Calculated properties

Task: estimate the r2SCAN with spin–orbit coupling result for electrons in Ca2VN3 (C2/c).
Answer: Seebeck coefficient at 600 K and a carrier concentration of 1e+18 cm⁻³ -726 μV/K, Seebeck coefficient at 600 K and a carrier concentration of 1e+19 cm⁻³ -528 μV/K, Seebeck coefficient at 600 K and a carrier concentration of 1e+20 cm⁻³ -330 μV/K and Seebeck coefficient at 600 K and a carrier concentration of 1e+21 cm⁻³ -139 μV/K

Task: estimate the r2SCAN with spin–orbit coupling result for p-type carriers in silver tetrathioarsenate (Pmn2$_{1}$) (remark: The undoped crystal's own electrons and holes change the coefficient by 10 μV/K or more up to 10¹⁹ per cm³ at 900 K, and the second set's often at heavier doping and lower temperature too. Those values hang on the gap, and on giving electrons and holes the same relaxation time. r2SCAN usually makes a gap too narrow. HSE06 gives these bands a gap of 1.56 eV).
Answer: Seebeck coefficient at 600 K and a carrier concentration of 1e+18 cm⁻³ 689 μV/K, Seebeck coefficient at 600 K and a carrier concentration of 1e+19 cm⁻³ 493 μV/K, Seebeck coefficient at 600 K and a carrier concentration of 1e+20 cm⁻³ 299 μV/K and Seebeck coefficient at 600 K and a carrier concentration of 1e+21 cm⁻³ 129 μV/K

Q: What does HSE06 with spin–orbit coupling give for electrons in the conduction band of LaMgGa (P$\bar{6}$2m)?
A: The Seebeck coefficient at 600 K and a carrier concentration of 1e+18 cm⁻³ is -9 μV/K, the Seebeck coefficient at 600 K and a carrier concentration of 1e+19 cm⁻³ is -10 μV/K, the Seebeck coefficient at 600 K and a carrier concentration of 1e+20 cm⁻³ is -25 μV/K and the Seebeck coefficient at 600 K and a carrier concentration of 1e+21 cm⁻³ is -60 μV/K.

Q: What does HSE06 with spin–orbit coupling give for electrons in the conduction band of ordered Hg$_{0.5}$Cd$_{0.5}$Te$_{0.5}$S$_{0.5}$ (R3m)?
A: The Seebeck coefficient at 600 K and a carrier concentration of 1e+18 cm⁻³ is -44 μV/K and the Seebeck coefficient at 600 K and a carrier concentration of 1e+19 cm⁻³ is -93 μV/K.

Task: estimate the HSE06 with spin–orbit coupling result for holes in CaTi4O9 (P4/n).
Answer: Seebeck coefficient at 600 K and a carrier concentration of 1e+18 cm⁻³ 816 μV/K, Seebeck coefficient at 600 K and a carrier concentration of 1e+19 cm⁻³ 618 μV/K, Seebeck coefficient at 600 K and a carrier concentration of 1e+20 cm⁻³ 419 μV/K and Seebeck coefficient at 600 K and a carrier concentration of 1e+21 cm⁻³ 220 μV/K

Q: What does r2SCAN with spin–orbit coupling give for electrons in the conduction band of chalcopyrite copper thiogallate?
A: The Seebeck coefficient at 600 K and a carrier concentration of 1e+18 cm⁻³ is -367 μV/K, the Seebeck coefficient at 600 K and a carrier concentration of 1e+19 cm⁻³ is -182 μV/K and the Seebeck coefficient at 600 K and a carrier concentration of 1e+20 cm⁻³ is -60 μV/K.

Task: estimate the r2SCAN with spin–orbit coupling result for p-type carriers in La$_{4}$Zr$_{3}$O$_{12}$ (P$\bar{1}$) (remark: The holes are so heavy that they may hop rather than move in bands, which the calculation assumes).
Answer: Seebeck coefficient at 600 K and a carrier concentration of 1e+18 cm⁻³ 814 μV/K, Seebeck coefficient at 600 K and a carrier concentration of 1e+19 cm⁻³ 616 μV/K, Seebeck coefficient at 600 K and a carrier concentration of 1e+20 cm⁻³ 417 μV/K and Seebeck coefficient at 600 K and a carrier concentration of 1e+21 cm⁻³ 221 μV/K

Q: What does r2SCAN with spin–orbit coupling give for p-type carriers in Ag$_{2}$CdSiO$_{4}$ (I$\bar{4}$) (remark: The undoped crystal's own electrons and holes change the coefficient by 10 μV/K or more up to 10¹⁸ per cm³ at 300 K, up to 10¹⁹ at 600 K and up to 10²⁰ at 900 K, and the second set's often at heavier doping and lower temperature too. Those values, of which some even have their sign reversed, hang on the gap, and on giving electrons and holes the same relaxation time. r2SCAN usually makes a gap too narrow. HSE06 gives these bands a gap of 1.24 eV)?
A: The Seebeck coefficient at 600 K and a carrier concentration of 1e+18 cm⁻³ is -142 μV/K, the Seebeck coefficient at 600 K and a carrier concentration of 1e+19 cm⁻³ is 123 μV/K, the Seebeck coefficient at 600 K and a carrier concentration of 1e+20 cm⁻³ is 233 μV/K and the Seebeck coefficient at 600 K and a carrier concentration of 1e+21 cm⁻³ is 87 μV/K.